DFT results

K2Na2OI2 (space group I4/mmm); SevenNet-l3i5+D3(BJ) (machine-learned potential); unit cell volume 423.8 Å³; number of formula units Z 2
ZrPb (space group Cmcm); HISS; conventional cell volume 194.3 Å³; number of formula units Z 4
BaCoZnP (space group P4/nmm); r2SCAN+rVV10; unit cell volume 171.5 Å³; number of formula units Z 2
Mg2Cd3S5 (space group I-4m2); PBEsol; unit cell volume 476.1 Å³; number of formula units Z 2
ZnNi4GeO8 (space group F-43m); r2SCAN+U; unit cell volume 558.9 Å³; number of formula units Z 4; volume per atom 9.980 Å³
ordered Mg0.5Cd0.5Cu (space group Fm-3m); r2SCAN; unit cell volume 244.7 Å³; number of atoms in the cell 16; volume per atom 15.29 Å³
LiRuBi2O6 (space group R3); SevenNet-l3i5 (machine-learned potential) (remark: not the ground state); cell volume V (hexagonal axes) 394.7 Å³; number of formula units Z 3
PtCoSi (space group F-43m); SevenNet-l3i5 (machine-learned potential); volume of the conventional unit cell 168.6 Å³; number of formula units Z 4
fcc In; rev-vdW-DF2; unit-cell volume 107.6 Å³; number of atoms in the cell 4
CsYO2 (space group P6_3/mmc); r2SCAN; unit cell volume (Z = 2) 147.8 Å³; volume per atom 18.48 Å³
Ba3FeN3 (space group P63/m); r2SCAN; unit cell volume (14 atoms) 316.3 Å³
Ni3Te4 (space group C2/m); r2SCAN; unit cell volume 284.8 Å³; number of atoms in the cell 14
Sr2ZrTiO6 (space group Fm-3m); MACE-MPA-0 (machine-learned potential); cell volume V 538.5 Å³; number of formula units Z 4
Ca4Ga6O13 (space group I-43m); TM; volume of the conventional unit cell 735.6 Å³; number of atoms in the cell 46; volume per atom 15.99 Å³
LuMoN3 (space group Ama2); HSE06; volume of the conventional unit cell 280.2 Å³; number of formula units Z 4; volume per atom 14.01 Å³
TaIrSi (space group Pnma); r2SCAN; unit cell volume 176.0 Å³; number of atoms in the cell 12
AgPbPuO5 (space group C2/c); r2SCAN; unit cell volume (Z = 4) 538.9 Å³
tetragonal PbTiO3 (space group P4mm); PET-MAD-S 1.6 (machine-learned potential); unit cell volume (5 atoms) 65.26 Å³
HfPd2Mn (space group I4/mmm); r2SCAN; cell volume V 129.5 Å³; number of atoms in the cell 8
HfZr2Au (space group P4/mmm); HSE06; volume of the conventional unit cell (Z = 1) 85.67 Å³; volume per atom 21.42 Å³
Si3Ge5 (space group Pmm2); GFN1-xTB (tight binding); unit cell volume (8 atoms) 187.2 Å³; volume per atom 23.40 Å³
Fe6Zn (space group R-3m); r2SCAN; volume of the unit cell (hexagonal axes) 258.5 Å³; number of atoms in the cell 21; volume per atom 12.31 Å³
VFeSb (space group F-43m); rSCAN; volume of the conventional unit cell (12 atoms) 190.3 Å³
LaGe2NbO8 (space group I-4m2); PBEsol; volume of the conventional unit cell (Z = 2) 303.7 Å³; volume per atom 12.66 Å³
In3NbS6 (space group R-3m); r2SCAN+rVV10; conventional cell volume (hexagonal axes, 30 atoms) 649.5 Å³
AlB2-type TbB2; r2SCAN; volume of the conventional unit cell 36.87 Å³; number of formula units Z 1
TaMoO5 (space group Pmma); r2SCAN; unit cell volume (Z = 2) 172.3 Å³; volume per atom 12.30 Å³
WC-type NbN (space group P-6m2); PBE; unit cell volume (Z = 1) 21.88 Å³
Mn3Pd4In (space group I4/mmm); PET-OMat-S (machine-learned potential) (remark: not the ground state); unit cell volume 252.4 Å³; number of atoms in the cell 16; volume per atom 15.78 Å³
Sr3N2 (space group R-3c); N12; volume of the unit cell (hexagonal axes) 666.2 Å³; number of formula units Z 6
GeCTe4 (space group C2); PBE; cell volume 853.9 Å³; number of formula units Z 4
LaLu2In3 (space group P4/mmm); PBEsol; conventional cell volume 154.2 Å³; number of atoms in the cell 6; volume per atom 25.71 Å³